| Crystal | Space group | System | Functional | Remark | Highest optical phonon frequency at Γ [cm-1] |
|---|---|---|---|---|---|
| B2 ZrRu | - | under biaxial strain of +3% in the (001) plane | PET-MAD-S 1.6 (machine-learned potential) | without LO-TO splitting | 152 |
| Ag$_2$Ga$_3$ | P$\bar{3}$m1 | - | PBEsol | without LO-TO splitting | 171 |